DFT results

Formula  Space group  Theory  Result
BNaO4V  I-4  MACE-MPA-0 (machine-learned potential)  cell volume (Z = 2) 178.2 Å³
Chevrel phase CaMo6S8  -  GGA-PBE  cell volume (hexagonal axes, Z = 3) 841.0 Å³
BiAs  C2/m  r2SCAN+rVV10  cell volume 228.6 Å³; number of formula units Z 4
Ca2F6Mg2O  Pmmn  MACE-MPA-0 (machine-learned potential)  cell volume (22 atoms) 286.6 Å³; volume per atom 13.03 Å³
FeNi  P-6m2  GGA-PBEsol  cell volume (Z = 1) 21.42 Å³
Co3Hf8Ni  P4/mmm  GGA-PBEsol  cell volume (12 atoms) 204.5 Å³
F5K3Sr  P21/m  r²SCAN  cell volume (Z = 8) 1324 Å³; volume per atom 18.39 Å³
Sb2YZr  R-3m  DFT-LDA  cell volume (hexagonal axes) 307.0 Å³; number of formula units Z 3; volume per atom 25.58 Å³
CrN9Ta17  Cm  r²SCAN  cell volume 712.8 Å³; number of atoms in the cell 54; volume per atom 13.20 Å³
GaIrMnPt  I-4m2  r²SCAN  cell volume 113.8 Å³; number of atoms in the cell 8
Cd2SSe2Zn  Imm2  PET-OMat-S (machine-learned potential)  cell volume 316.2 Å³; number of atoms in the cell 12
Au3PdY2  Pmm2  r²SCAN  cell volume 129.9 Å³; number of formula units Z 1; volume per atom 21.65 Å³
Ba2KO6Re  Fm-3m  HSE  cell volume 645.4 Å³; number of atoms in the cell 40
C2HfO6  P21/c  r2SCAN+rVV10  cell volume (18 atoms) 215.3 Å³; volume per atom 11.96 Å³
CdPb2Se2Te  Immm  r²SCAN  cell volume 346.8 Å³; number of formula units Z 2; volume per atom 28.90 Å³
InMg6Sn  P4/mmm  HSE  cell volume 179.1 Å³; number of atoms in the cell 8
Al5Mo3Ti2  Cm  r²SCAN  cell volume 307.0 Å³; number of formula units Z 2
B2HfIr2  I4/mmm  DFT-LDA  cell volume 120.0 Å³; number of formula units Z 2; volume per atom 12.00 Å³
Sc3ZnC  Cmcm  r²SCAN  cell volume (Z = 4) 361.0 Å³
O4TiZr  Pmmm  GGA-PBE  cell volume 143.3 Å³; number of atoms in the cell 12; volume per atom 11.94 Å³
Pt  Fm-3m  GGA-PBE  cell volume (4 atoms) 62.51 Å³
AuLiS2  C2/m  PET-OMat-S (machine-learned potential)  cell volume 157.8 Å³; number of atoms in the cell 8
AsIn4Sb3  P-43m  DFT-LDA  cell volume (8 atoms) 257.5 Å³
Al2RhSrZn  I4mm  r2SCAN-L  cell volume 200.3 Å³; number of atoms in the cell 10
HfInScZn  P4mm  GGA-PBEsol  cell volume 77.33 Å³; number of formula units Z 1
Ba2Na3PaTe6  C2/m  r2SCAN+rVV10  cell volume 859.4 Å³; number of atoms in the cell 24
C54 Si2Ti  Fddd  BEEF-vdW  cell volume (Z = 8) 337.0 Å³; volume per atom 14.04 Å³
PtRh2Zn  I4/mmm  GGA-PBEsol  cell volume (Z = 2) 110.3 Å³
LiNSn  P63mc  optB86b-vdW  cell volume 90.78 Å³; number of atoms in the cell 6; volume per atom 15.13 Å³
NaO6OsSr2  P21/c  r²SCAN  cell volume 267.8 Å³; number of atoms in the cell 20
Cs3Fe2S4  P2/m  r²SCAN  cell volume (Z = 1) 283.6 Å³
IrTi  P4/mmm  PET-OMAD-S (machine-learned potential)  cell volume 29.19 Å³; number of formula units Z 1; volume per atom 14.59 Å³